Simulation summary

Mg1 Te2 Zn1 in P-4m2, #115 | r²SCAN+rVV10 | shear modulus 17.5 GPa | tensile modulus 46.3 GPa | Poisson ratio (ν) 0.33 | D_calc 4.66 g/cm^3 | modulus of hydrostatic compression 44.6 GPa | A^U 0.75